Simulation summary

Formula  Space group  System  Functional  Remark  Result
NaZnAl  Imma  -  r2SCAN, intrinsic part, bands filled at 300 K  -  r2SCAN SHC 18 ħ/e S/cm
ZnAl3As3S  Pmn21  (010) surface  r2SCAN  -  VBM depth below vacuum 5.49 eV
MnCo2Ga3  P4/mmm  -  PBEsol  -  ΔE$_{f}$ -0.26 eV atom⁻¹
PtTi$_{2}$Te$_{6}$  P-31m  -  HSE06  -  theoretical E$_{g}$ 0.00 eV
Ag$_{2}$Au$_{8}$Sn  C2/m  -  r2SCAN  -  Ag-4d N(E$_{F}$) per eV per Ag atom 0.047; Au-5d N(E$_{F}$) per eV per Au atom 0.077; Sn-5s N(E$_{F}$) per eV per Sn atom 0.093; Sn-5p N(E$_{F}$) per eV per Sn atom 0.52
non-crystalline Si$_{0.55}$Ca$_{0.36}$Mg$_{0.09}$O$_{1.55}$  -  -  r2SCAN+rVV10  a learned potential made the glass  ion-clamped dielectric constant 2.60; zero-frequency dielectric constant 7.93
Pnma LaRhO3(100) on Cmc21 Bi2SiO5(110)  -  -  r2SCAN+rVV10 with HSE06 band edges  -  band offset VBM(LaRhO$_{3}$) − VBM(Bi$_{2}$SiO$_{5}$) 1.35 eV
Sc$_{3}$Cu$_{2}$Al  P4/mmm  -  LDA  -  electronic DOS in a window of about ±0.2 eV centered on the Fermi energy 0.654 states/eV per atom
non-crystalline Ta$_{0.51}$Si$_{0.19}$Al$_{0.15}$Ti$_{0.15}$O$_{2.18}$  -  -  r2SCAN with HSE06's shift  a learned potential made the glass  theoretical band gap energy by the Tauc method 4.535 eV; n (λ = 633 nm) 1.931
RbMgScTe3  P21/m  -  r2SCAN+rVV10  -  bulk/shear modulus ratio 1.43; v$_{l}$ 3.07 km/s; shear sound velocity 1.85 km/s; Debye velocity 2.04 km/s; Debye temperature (Θ$_{D}$) 187 K; theoretical minimum κ$_{L}$ 0.36 W/(m K)
EuTiN$_{2}$  Pmmn  -  r2SCAN  -  electronic DOS at the Fermi energy 0.26 per eV per atom
CuCd$_{2}$GaTe$_{4}$  I-4  temperature: 300  derived from AMSET without the carriers' screening of phonons (r2SCAN's bands fitted to HSE06's, with spin-orbit coupling), and from the phonons' Boltzmann equation (r2SCAN+rVV10)  -  peak p-type ZT at room temperature with the calculated lattice thermal conductivity 0.064